r2SCAN+U gives Br6Cs2MnNa (C2/m) a unit cell volume of 690.6 Å³ and a number of atoms in the cell of 20. r2SCAN+rVV10 gives Pb5Bi2S8 (P-3m1) a unit cell volume (15 atoms) of 392.2 Å³. GGA-PBE gives AgFeOS (R3m) a unit cell volume (hexagonal axes) of 161.9 Å³ and a number of formula units Z of 3. vdW-DF-cx gives ClMoN (C2/m) a unit cell volume (Z = 4) of 196.7 Å³ and a volume per atom of 16.39 Å³. GGA-PBEsol predicts that Au2Ga3Zn (Pn-3m) has a unit cell volume (12 atoms) of 220.4 Å³ and a volume per atom of 18.36 Å³. GGA-PBEsol gives KSe (P-62m) a unit cell volume of 402.8 Å³, a number of atoms in the cell of 12 and a volume per atom of 33.57 Å³. r²SCAN predicts that Sc2InN3 (Immm) has a unit cell volume of 142.6 Å³ and a number of formula units Z of 2. HSE12s gives TiRuSi (Pnma) a unit cell volume of 170.0 Å³ and a number of formula units Z of 4. GGA-PBEsol predicts that CCoPdY2 (P4/mmm) has a unit cell volume (Z = 1) of 85.81 Å³. r²SCAN predicts that In7NdRh2 (P4/mmm) has a unit cell volume (Z = 1) of 227.4 Å³ and a volume per atom of 22.74 Å³. GGA-PBEsol gives Cd5Se2Te3 (R3m) a unit cell volume (hexagonal axes) of 950.3 Å³ and a number of formula units Z of 3. rev-vdW-DF2 predicts that β-AlH4Li has a unit cell volume of 214.1 Å³ and a number of atoms in the cell of 24. GGA-PBEsol gives SnCSi2O8 (Imm2) a unit cell volume of 237.7 Å³ and a number of atoms in the cell of 24. r2SCAN+rVV10 gives SbSc4Te4 (C2/m) a unit cell volume (18 atoms) of 495.4 Å³. GFN1-xTB (tight binding) predicts that CuAu-I AlAs2Ga has a unit cell volume of 91.20 Å³ and a number of formula units Z of 1. PBE+U predicts that F6LiV (P21/c) has a unit cell volume (Z = 2) of 221.6 Å³. r2SCAN+rVV10 predicts that Se (Cmme) has a unit cell volume of 235.8 Å³ and a number of atoms in the cell of 8. BEEF-vdW gives AgCo4Nb (F-43m) (remark: doubtful) a unit cell volume of 311.9 Å³ and a number of atoms in the cell of 24. GGA-PBE predicts that CsFeI7Sb (R3m) has a unit cell volume (hexagonal axes, Z = 3) of 1484 Å³ and a volume per atom of 49.45 Å³. LDA predicts that ScSi2V (Pmn21) has a unit cell volume (Z = 2) of 117.7 Å³. r²SCAN predicts that RTP (O5PRbTi) has a unit cell volume of 893.4 Å³ and a number of formula units Z of 8. r²SCAN predicts that RaAgO2 (P4/mmm) has a unit cell volume (Z = 1) of 71.40 Å³. r2SCAN+rVV10 gives GaInSe2Te2Zn (C2) a unit cell volume (Z = 2) of 402.8 Å³. r²SCAN gives Ir15Li2Mo3 (P2/m) a unit cell volume of 281.8 Å³, a number of atoms in the cell of 20 and a volume per atom of 14.09 Å³. r2SCAN+U gives Co3Al3Cr2O12 (R3) a unit cell volume (hexagonal axes) of 1056 Å³, a number of atoms in the cell of 120 and a volume per atom of 8.800 Å³. MACE-MPA-0 (machine-learned potential) predicts that B2Fe3Tl2 (Cmmm) has a unit cell volume of 185.2 Å³ and a number of formula units Z of 2. r2SCAN+rVV10 predicts that CuTe3Tl2Y (P63/mmc) has a unit cell volume of 436.7 Å³, a number of formula units Z of 2 and a volume per atom of 31.19 Å³. r²SCAN predicts that BaSb3 (C2/m) has a unit cell volume (Z = 4) of 572.6 Å³. PET-OMat-S (machine-learned potential) gives PdSnTi6 (P3) a unit cell volume (24 atoms) of 410.2 Å³. GGA-PBEsol gives BaHf2O6Sn (P4/mmm) a unit cell volume (10 atoms) of 140.4 Å³. r2SCAN+U gives CeLiO2 (P21/c) a unit cell volume (16 atoms) of 203.4 Å³ and a volume per atom of 12.71 Å³. HSE06 gives CdCl2FrI (P4/mmm) a unit cell volume (5 atoms) of 172.3 Å³.